First-principles data

According to r2SCAN, monoclinic LaScZr2P4 (P2/m) (1/1 SL) has a mean distance from Sc to its 6 nearest neighbours of 2.758 Å and a mean distance from La to its 6 nearest neighbours of 2.855 Å.